First-principles data

When a self-trapped hole polaron in 3R-ScCuO2 is calculated with r2SCAN (remark: no self-trapped carrier was found), the EST is 0.00 eV.
When the N_O–V_O complex in monoclinic HfO2 is calculated with HSE06 (remark: shallow levels aren't counted), the lowest stable q is -2 e.
We ran OFR2 on the point defect Pb_Ga (10-fold site) in monoclinic Ga4PdSc in P21/m (sublattice concentration 1/16) and found that its N(E) within ~0.4 eV of EF is 0.325 states/eV per atom.
When rhombohedral La8AsP3Te4 in R-3m is calculated with r2SCAN+rVV10, the zz component of the As electric-field-gradient tensor in its principal axis system is 1.04 ×10²¹ V/m², the asymmetry parameter η of the As EFG tensor is 0.00, the As NQCC (absolute value) is 7.81 MHz, the highest zero-field quadrupole resonance frequency of the As nuclei is 3.91 MHz, the zz component of the P electric-field-gradient tensor in its principal axis system is 0.40 ×10²¹ V/m² and the asymmetry parameter η of the P EFG tensor is 0.07.